First-principles data

DFT (PBE) gives YZnGe in P-62m a magnetic moment of 0.00 μB/formula unit.
DFT (r2SCAN) predicts that Ag$_{2}$CdSnS$_{4}$ in Pmn2$_{1}$ has a magnetic moment of 0.00 μB/formula unit.
r2SCAN+U predicts that CrV4O6 in C2/m (remark: the magnetic order is undecided) has a magnetic moment of 0.00 μB/formula unit.
DFT (r2SCAN) gives ThAl$_{4}$C$_{4}$ in I4/m a magnetic moment of 0.00 μB/formula unit.
DFT (r2SCAN) gives hexagonal Laves phase NbFe$_{2}$ a magnetic moment of 4.44 μB/formula unit.
DFT (PBEsol) gives ThMoB$_{4}$ in Cmmm a magnetic moment of 0.00 μB/formula unit.
r2SCAN+rVV10 gives Eu$_{3}$Zn$_{2}$Sb$_{4}$ in C2/m a magnetic moment of 20.66 μB/formula unit.
DFT (r2SCAN) predicts that Ti$_{4}$B$_{2}$O$_{11}$ in P2/c has a magnetic moment of 0.00 μB/formula unit.